r²SCAN+U predicts that Rb6CuSi2O8 in P-1 has a Néel temperature T_N of 1.7 K, a mean-field ordering temperature of 3.2 K, a Curie-Weiss temperature θ_CW of -3.0 K, a magnon bandwidth of 1.7 meV, a maximum spin wave speed c_max of 1.6 km/s and a spin-wave velocity along the slowest direction of 0.20 km/s.
r²SCAN+U predicts that CuSn(SO4)2 in P-1 has a Néel temperature T_N of 0.73 K, a mean-field ordering temperature of 1.9 K, a Curie-Weiss temperature θ_CW of -2.0 K, a magnon bandwidth of 1.0 meV, a maximum spin wave speed c_max of 0.67 km/s and a spin-wave velocity along the slowest direction of 0.13 km/s.